{"compound": "Fe2 Ni1", "space_group": "No. 164", "method": "GGA-PBEsol", "unit cell volume [Å³]": 32.86, "number of formula units Z": 1}